Computed values

Within r²SCAN, Ca3 Ir1 Sr1 [C2/m] is found to have a ρλ along the worst axis of 36.1 ×10⁻¹⁶ Ω m². Al1 Ga1 Mg2 [P21/m] was studied in r²SCAN, where its ρλ along the worst axis equals 22.9 ×10⁻¹⁶ Ω m².